Al3InP4 (space group P-43m)
functional: DFT-PBEsol
ΔH<sub>f</sub>: -0.47 eV atom⁻¹

intermetallic W<sub>7</sub>Nb (space group Pm-3)
functional: DFT-PBE
ΔH<sub>f</sub>: 0.12 eV atom⁻¹

lead bismuth selenide (PbBi<sub>2</sub>Se<sub>4</sub>) (space group Pnma)
functional: r2SCAN+rVV10
ΔH<sub>f</sub>: -0.49 eV atom⁻¹

intermetallic Na<sub>2</sub>CaAu<sub>3</sub> (space group P-3m1)
functional: DFT-r2SCAN
ΔH<sub>f</sub>: -0.51 eV atom⁻¹

LiBa2SbTe (space group P-6m2)
functional: r2SCAN+rVV10
ΔH<sub>f</sub>: -1.50 eV atom⁻¹

intermetallic Mg<sub>5</sub>Al<sub>3</sub> (space group Amm2)
functional: PET-OMAD-S (machine-learned potential)
ΔH<sub>f</sub>: 0.03 eV atom⁻¹

Cs2CuCrCl6 (space group Fm-3m)
functional: r2SCAN+U
ΔH<sub>f</sub>: -1.62 eV atom⁻¹

intermetallic TiAgCuAl (space group P4mm)
functional: DFT-r2SCAN
ΔH<sub>f</sub>: -0.16 eV atom⁻¹

TlMoF4 (space group P4/mmm)
functional: r2SCAN+U
ΔH<sub>f</sub>: -2.47 eV atom⁻¹

intermetallic In<sub>2</sub>Sn<sub>17</sub> (space group R3)
functional: r2SCAN+rVV10
ΔH<sub>f</sub>: 0.03 eV atom⁻¹

intermetallic AgMo<sub>3</sub> (space group P4/mmm)
functional: DFT-PBE
ΔH<sub>f</sub>: 0.42 eV atom⁻¹

intermetallic CrIr<sub>2</sub>Pt (space group P3<sub>1</sub>21)
functional: DFT-r2SCAN
ΔH<sub>f</sub>: -0.25 eV atom⁻¹

lead scandium tantalum oxide (space group R3)
functional: DFT-r2SCAN
ΔH<sub>f</sub>: -2.60 eV atom⁻¹

Ac<sub>4</sub>Bi<sub>3</sub>Po (space group Pm-3m)
functional: r2SCAN+rVV10
ΔH<sub>f</sub>: -1.36 eV atom⁻¹

titanium silicide (Ti<sub>3</sub>Si) (space group Pm-3m)
functional: DFT-PBE
ΔH<sub>f</sub>: -0.43 eV atom⁻¹

trisodium hexafluorochromate (space group R3)
functional: r2SCAN+U
ΔH<sub>f</sub>: -3.07 eV atom⁻¹

PbGeTe<sub>2</sub> (space group R3m)
functional: r2SCAN+rVV10
ΔH<sub>f</sub>: -0.23 eV atom⁻¹

PbHgZrS4 (space group I-4)
functional: DFT-HSE06
ΔH<sub>f</sub>: -0.79 eV atom⁻¹

intermetallic Ba<sub>3</sub>Ir<sub>4</sub>Cd<sub>4</sub> (space group I-43m)
functional: DFT-r2SCAN
ΔH<sub>f</sub>: -0.24 eV atom⁻¹

Rb2TeI6 (space group Fm-3m)
functional: r2SCAN+rVV10
ΔH<sub>f</sub>: -0.88 eV atom⁻¹

K<sub>2</sub>AgBSe<sub>4</sub> (space group P-1)
functional: DFT-PBE
ΔH<sub>f</sub>: -0.59 eV atom⁻¹

intermetallic Mo<sub>5</sub>RuAl<sub>2</sub> (space group P-4m2)
functional: SCAN
remark: doubtful: it includes the strain energy of another functional's geometry
ΔH<sub>f</sub>: -0.27 eV atom⁻¹

Ba<sub>2</sub>Ag(PO<sub>4</sub>)<sub>2</sub> (space group C2/m)
functional: DFT-r2SCAN
ΔH<sub>f</sub>: -2.59 eV atom⁻¹

cubic nickel diarsenide
functional: DFT-PBE
remark: doubtful: it includes the strain energy of another functional's geometry
ΔH<sub>f</sub>: -0.23 eV atom⁻¹